Simulation summary

Formula; Space group; Functional; Result
CaO₈Pt₃Sr; #160; SevenNet-0 (machine-learned potential); volume of the conventional unit cell (hexagonal axes, Z = 3) 553.3 Å³
Al₂Pd₅U; #139; r2SCAN; volume of the conventional unit cell (Z = 2) 257.7 Å³
Sc2Fe3Au; R-3m; r2SCAN; volume of the conventional unit cell (hexagonal axes, Z = 3) 285.3 Å³
HfMoPdTi; #216; r2SCAN+rVV10; volume of the conventional unit cell (16 atoms) 263.6 Å³
Al₂NP; #187; MACE-MPA-0+D3(BJ) (machine-learned potential); "volume of the conventional unit cell 62.72 Å³; number of formula units Z 1; volume per atom 15.68 Å³"
Ge₂K₂O₇Pb₂; #147; HSE06+D3; volume of the conventional unit cell (13 atoms) 222.4 Å³
GaN₂Sc; #123; r2SCAN; "volume of the conventional unit cell 42.10 Å³; number of formula units Z 1; volume per atom 10.53 Å³"
Ag₂CaGa₄; #12; r2SCAN; "volume of the conventional unit cell 268.1 Å³; number of formula units Z 2"